First-principles data

| Compound | Symmetry | Method | Calculated band-gap energy [eV] |
|---|---|---|---|
| rhombohedral LaAu9In2 | R-3m, #166 | HSE06 hybrid DFT | 0.00 |
| monoclinic C4H2N5O6Rb | Pc, #7 | r2SCAN+rVV10 | 3.06 |